First-principles data

| crystal | space group | functional | unit cell volume (hexagonal axes, 27 atoms) [Å³] | volume per atom [Å³] |
|---|---|---|---|---|
| Ta2NbAu6 | R-3m | PET-MAD-S 1.6 (machine-learned potential) | 462.3 | 17.12 |